ZrTaGa (Imma)
functional: PET-OMAD-S (machine-learned potential)
unit cell volume: 220.4 Å³
number of formula units Z: 4

NiTeO4 (P2_1/c)
functional: r²SCAN+U
unit cell volume (Z = 2): 132.2 Å³

CuMnO2 (P-1)
functional: PET-OMat-S (machine-learned potential)
unit cell volume: 48.48 Å³
number of formula units Z: 1

BaFeF4 (Cmc2_1)
functional: BLYP
unit cell volume: 394.3 Å³
number of formula units Z: 4